DFT results

At the WC level, TiSi3C4 (Amm2) shows a unit cell volume of 176.3 Å³ and a number of atoms in the cell of 16. At the r2SCAN level, PrBiO2Cl2 (P4mm) shows a unit cell volume of 113.5 Å³ and a number of atoms in the cell of 6. According to LDA, K3As (Fm-3m) has a volume of the unit cell (16 atoms) of 479.3 Å³. At the r2SCAN level, FeB-type LaSi (Pnma) shows a unit cell volume of 207.2 Å³, a number of formula units Z of 4 and a volume per atom of 25.90 Å³. According to PBEsol, TaNbWC3 (P3m1) has a unit cell volume of 64.24 Å³ and a number of formula units Z of 1. According to PBEsol, CaTlSbBr6 (P312) has a cell volume V (9 atoms) of 323.3 Å³. According to PET-OMat-S (machine-learned potential), corundum-type Mn2O3 (R-3c) has a unit-cell volume (hexagonal axes) of 324.6 Å³ and a number of formula units Z of 6. According to optB88-vdW, In7P4Sb3 (R3m) has a volume of the unit cell (hexagonal axes, 42 atoms) of 1303 Å³. According to r2SCAN, LaY4Sc (C2/m) has a cell volume V of 393.5 Å³ and a number of formula units Z of 2. At the HSE06 level, Ba2Tl2O5 (Ima2) shows a volume of the conventional unit cell (Z = 4) of 650.4 Å³. According to PET-OMat (a learned potential that was trained on PBE), at its own relaxed structure and not DFT's, MnP-type PdGe (Pnma) has a volume of the unit cell of 133.0 Å³ and a number of atoms in the cell of 8. According to PBE, T-La2CuO4 (I4/mmm) has a conventional cell volume of 192.2 Å³ and a number of atoms in the cell of 14. At the CHGNet 0.3.0 (machine-learned potential) level, LaTaO4 (P-4m2) shows a unit-cell volume (Z = 1) of 76.08 Å³. At the r2SCAN+rVV10 level, HfReSi (P-62m) shows a unit cell volume of 139.9 Å³ and a number of formula units Z of 3. According to r2SCAN+D3, Y5Pb3 (P63/mcm) has a conventional cell volume (Z = 2) of 462.7 Å³. According to r2SCAN+rVV10, SrBi2Se4 (R-3m) has a unit-cell volume (hexagonal axes) of 619.7 Å³ and a number of formula units Z of 3.